{"compound": "Ni3PdCd8", "space_group": "Pm-3m", "method": "MACE-MPA-0 (machine-learned potential)", "conventional cell volume (12 atoms) [Å³]": 247.6}
{"compound": "EuVO4", "space_group": "I41/a", "method": "r²SCAN", "volume of the conventional unit cell (Z = 4) [Å³]": 295.7}
{"compound": "orthorhombic PtW", "space_group": "Pmma", "method": "CHGNet 0.3.0 (machine-learned potential)", "volume of the conventional unit cell [Å³]": 62.32, "number of atoms in the cell": 4}
{"compound": "tetragonal NiIr2O6", "space_group": "P4_2/mnm", "method": "SevenNet-l3i5 (machine-learned potential)", "unit cell volume (18 atoms) [Å³]": 195.7}
{"compound": "rhombohedral CuBiO3", "space_group": "R3c", "method": "r²SCAN", "unit cell volume (hexagonal axes, 30 atoms) [Å³]": 351.3}
{"compound": "BaCaAl4Se4Te4", "space_group": "C222", "method": "mBEEF", "unit cell volume [Å³]": 891.4, "number of formula units Z": 2, "volume per atom [Å³]": 31.84}
{"compound": "orthorhombic Mo2WTa2", "space_group": "Fmmm", "method": "r²SCAN", "cell volume [Å³]": 332.2, "number of atoms in the cell": 20, "volume per atom [Å³]": 16.61}
{"compound": "monoclinic VNbSc2O7", "space_group": "Cm", "method": "r²SCAN", "unit cell volume (Z = 2) [Å³]": 296.5, "volume per atom [Å³]": 13.48}